DFT results

formula; symmetry; method; elastic shear modulus [GPa]; Young's modulus (Y) [GPa]; transverse contraction ratio; crystallographic density Dx [g/cm^3]; bulk modulus B [GPa]; universal anisotropy
TbNiSi2; Cmcm; r2SCAN; 73.9; 187; 0.26; 7.03; 132; 0.26